Calculated properties

formula	symmetry	functional	result
Sc2HfCu3 intermetallic	Cmmm, #65	r2SCAN	distance to the convex hull 34 meV per atom; cohesive energy per atom 4.56 eV atom⁻¹; N(EF) 0.76 per eV per atom; band-structure Sommerfeld coefficient γ_band 10.80 mJ/(mol K²); density 7.52 g/cm³; ΔHf (incl. SOC) -0.207 eV atom⁻¹
La5Ru2 intermetallic	C2/c, #15	r2SCAN	distance to the convex hull 6 meV per atom; cohesive energy per atom 4.89 eV atom⁻¹; N(EF) 0.95 per eV per atom; band-structure Sommerfeld coefficient γ_band 15.61 mJ/(mol K²); density 7.06 g/cm³